First-principles data

Compound	Space group	Case	Method	Remark	Result
InZnAu$_{4}$Ca	I$\bar{4}$m2	H$_{\mathrm{i}}$	MS2	in a cell of 14 atoms	binding energy of one added H atom -0.57 eV; volume that one added H atom takes up 2.2 Å³
NbHf$_{2}$C$_{2}$	C2/c	H$_{\mathrm{i}}$	r2SCAN	-	binding energy of one added H atom 0.66 eV; volume that one added H atom takes up -0.2 Å³; change of the cell's net moment with one H atom added 0.00 μB